Simulation summary

MoCr2PtN (P4/mmm) | r2SCAN | reflectance (450 nm) 56 % | reflectance (550 nm) 52 % | reflectance (633 nm) 56 % | reflectance (650 nm) 57 %
Sr2ZnSi3 (Fmmm) | r2SCAN | reflectance (450 nm) 45 % | reflectance (550 nm) 31 % | reflectance (633 nm) 27 % | reflectance (650 nm) 27 %
Pt2Au3 (R-3m, rhombohedral) | r2SCAN | reflectance (450 nm) 59 % | reflectance (550 nm) 65 % | reflectance (633 nm) 68 % | reflectance (650 nm) 69 %
CaGa6 (P4/mmm) | r2SCAN | reflectance (450 nm) 64 % | reflectance (550 nm) 65 % | reflectance (633 nm) 65 % | reflectance (650 nm) 64 %
VFeCu (Cmcm, orthorhombic) | r2SCAN | reflectance (450 nm) 51 % | reflectance (550 nm) 51 % | reflectance (633 nm) 53 % | reflectance (650 nm) 54 %
La3Pt2Al4 (C2/m, monoclinic) | r2SCAN | reflectance (450 nm) 50 % | reflectance (550 nm) 55 % | reflectance (633 nm) 55 % | reflectance (650 nm) 56 %
Ti2Ni2Sb (P4/mbm, tetragonal) | r2SCAN | reflectance (450 nm) 57 % | reflectance (550 nm) 61 % | reflectance (633 nm) 60 % | reflectance (650 nm) 60 %
BaMgPt2Ga2 (P-3m1, trigonal) | r2SCAN | reflectance (450 nm) 41 % | reflectance (550 nm) 59 % | reflectance (633 nm) 60 % | reflectance (650 nm) 62 %
La2Mg3Sn4 (Cmce, orthorhombic) | r2SCAN | reflectance (450 nm) 53 % | reflectance (550 nm) 55 % | reflectance (633 nm) 56 % | reflectance (650 nm) 56 %
CaCu2BS4 (I-42m, tetragonal) | r2SCAN | reflectance (450 nm) 18 % | reflectance (550 nm) 14 % | reflectance (633 nm) 13 % | reflectance (650 nm) 13 %
Ca3Zr2NbN6 (C2/m, monoclinic) | r2SCAN | reflectance (450 nm) 34 % | reflectance (550 nm) 24 % | reflectance (633 nm) 18 % | reflectance (650 nm) 17 %
Ba2Mg4AgSn3 (P-4m2, tetragonal) | r2SCAN | reflectance (450 nm) 51 % | reflectance (550 nm) 43 % | reflectance (633 nm) 43 % | reflectance (650 nm) 44 %
WCrSi4 (P4/mmm, tetragonal) | r2SCAN | reflectance (450 nm) 49 % | reflectance (550 nm) 47 % | reflectance (633 nm) 45 % | reflectance (650 nm) 45 %
Au2InBi2 (P6_3/mmc, hexagonal) | r2SCAN+rVV10 | reflectance (450 nm) 64 % | reflectance (550 nm) 67 % | reflectance (633 nm) 71 % | reflectance (650 nm) 72 %
TiPdCd (P4/nmm) | r2SCAN | reflectance (450 nm) 55 % | reflectance (550 nm) 64 % | reflectance (633 nm) 69 % | reflectance (650 nm) 67 %
Li2PtH2 (Immm, orthorhombic) | r2SCAN | reflectance (450 nm) 58 % | reflectance (550 nm) 63 % | reflectance (633 nm) 64 % | reflectance (650 nm) 64 %
Mg5Al2 (C2/m, monoclinic) | r2SCAN | reflectance (450 nm) 88 % | reflectance (550 nm) 88 % | reflectance (633 nm) 87 % | reflectance (650 nm) 87 %
PtZn2 (Immm, orthorhombic) | r2SCAN | reflectance (450 nm) 45 % | reflectance (550 nm) 61 % | reflectance (633 nm) 65 % | reflectance (650 nm) 66 %
BaCuP (Cmcm, orthorhombic) | r2SCAN+rVV10 | reflectance (450 nm) 28 % | reflectance (550 nm) 27 % | reflectance (633 nm) 33 % | reflectance (650 nm) 35 %
Y2IrZn16 (R3m, rhombohedral) | r2SCAN | reflectance (450 nm) 58 % | reflectance (550 nm) 56 % | reflectance (633 nm) 59 % | reflectance (650 nm) 61 %
Zr3Al3C (Fd-3m, cubic) | r2SCAN | reflectance (450 nm) 48 % | reflectance (550 nm) 46 % | reflectance (633 nm) 45 % | reflectance (650 nm) 44 %
HfTi3Mn4 (P4/mmm, tetragonal) | r2SCAN | reflectance (450 nm) 40 % | reflectance (550 nm) 38 % | reflectance (633 nm) 39 % | reflectance (650 nm) 39 %
CaY2Cu6 (P6/mmm, hexagonal) | r2SCAN | reflectance (450 nm) 47 % | reflectance (550 nm) 60 % | reflectance (633 nm) 73 % | reflectance (650 nm) 73 %
PuB6 (Pm-3m, cubic) | r2SCAN | reflectance (450 nm) 30 % | reflectance (550 nm) 31 % | reflectance (633 nm) 37 % | reflectance (650 nm) 38 %
Th2Al2C3 (Pnnm, orthorhombic) | r2SCAN | reflectance (450 nm) 48 % | reflectance (550 nm) 48 % | reflectance (633 nm) 47 % | reflectance (650 nm) 47 %
MgAgAu2 (I-4m2, tetragonal) | r2SCAN | reflectance (450 nm) 43 % | reflectance (550 nm) 82 % | reflectance (633 nm) 86 % | reflectance (650 nm) 86 %
DyMgAg (P-62m, hexagonal) | r2SCAN | reflectance (450 nm) 57 % | reflectance (550 nm) 68 % | reflectance (633 nm) 68 % | reflectance (650 nm) 68 %
Sr3Mn2GaO9 (P-3m1) | r2SCAN+U | reflectance (450 nm) 25 % | reflectance (550 nm) 24 % | reflectance (633 nm) 21 % | reflectance (650 nm) 20 %
BaZn2GaAl (I-4m2, tetragonal) | r2SCAN | reflectance (450 nm) 58 % | reflectance (550 nm) 53 % | reflectance (633 nm) 59 % | reflectance (650 nm) 59 %
Cu3MnSe4 (P-43m, cubic) | r2SCAN | reflectance (450 nm) 23 % | reflectance (550 nm) 25 % | reflectance (633 nm) 19 % | reflectance (650 nm) 18 %
MgGaAl (P-6m2, hexagonal) | r2SCAN | reflectance (450 nm) 83 % | reflectance (550 nm) 83 % | reflectance (633 nm) 78 % | reflectance (650 nm) 77 %
Pd5SnSi (P4/mmm, tetragonal) | r2SCAN | reflectance (450 nm) 57 % | reflectance (550 nm) 61 % | reflectance (633 nm) 63 % | reflectance (650 nm) 64 %